First-principles data

- Al16Ru7Sc6 in Fm-3m, no. 225: r2SCAN (remark: without LO-TO splitting) highest Γ-point phonon frequency 381 cm-1